Calculated properties

Task: estimate the DFT-r2SCAN result for delafossite CuRhO2 (R-3m) (-0.8% biaxial strain in the (0001) plane).
Answer: εzz (z normal to the (0001) plane) 0.606 %

Task: estimate the DFT-PBE result for ordered Ge2.5Si0.5N4 (R-3m, no. 166) (under biaxial strain of +1.5% in the (0001) plane).
Answer: εzz (z normal to the (0001) plane) -0.371 %

Q: What does DFT-PBEsol give for B2NP (P3m1) (-0.75% biaxial strain in the (0001) plane)?
A: The εzz (z normal to the (0001) plane) is 0.141 %.

Q: What does DFT-PBEsol give for InBPSb (R3m, no. 160) (under biaxial strain of +1.5% in the (0001) plane)?
A: The εzz (z normal to the (0001) plane) is -0.585 %.